We ran SCAN on tetragonal Sr₂HgGe (I4/mmm) and found that its unit cell volume (Z = 2) is 234.5 Å³.
When Sr2SF2 (I4/mmm) is calculated with SevenNet-l3i5+D3(BJ) (machine-learned potential), the unit cell volume is 193.5 Å³ and the number of atoms in the cell is 10.
When chalcopyrite AgGaTe₂ is calculated with PBEsol, the unit cell volume (Z = 4) is 477.3 Å³.
We ran PBEsol on triclinic Cs₃KH₄O₄ (P1) (remark: doubtful: it relaxed to a cell whose proportions differ from the given one's by over 8%) and found that its unit cell volume is 200.2 Å³ and its number of formula units Z is 1.
When Sr3Bi2 (R-3c) is calculated with PBEsol, the unit cell volume (hexagonal axes) is 1343 Å³ and the number of atoms in the cell is 30.
When orthorhombic Ta₂Mn₃Al (Cmmm) is calculated with PBEsol, the unit cell volume (Z = 2) is 160.4 Å³.
When hexagonal MgAu₃ (P6₃/mmc) is calculated with r2SCAN, the unit cell volume is 138.4 Å³ and the number of formula units Z is 2.
We ran GFN1-xTB (tight binding) on Ga5AlAs6 (R3) and found that its unit cell volume (hexagonal axes) is 850.3 Å³ and its number of atoms in the cell is 36.
When tetragonal UNb₃ (P4/nmm) is calculated with r2SCAN, the unit cell volume (8 atoms) is 148.6 Å³.
When orthorhombic PdS₂ is calculated with LAK, the unit cell volume (12 atoms) is 256.1 Å³ and the volume per atom is 21.34 Å³.
We ran r²SCAN+rVV10 on triclinic C₃₂H₂₈Cl₂CuN₄ (P1̄) and found that its unit cell volume (Z = 1) is 642.5 Å³ and its volume per atom is 9.590 Å³.
When tetragonal RuSn₂ (I4/mcm) is calculated with HSE06, the unit cell volume is 231.1 Å³, the number of atoms in the cell is 12 and the volume per atom is 19.26 Å³.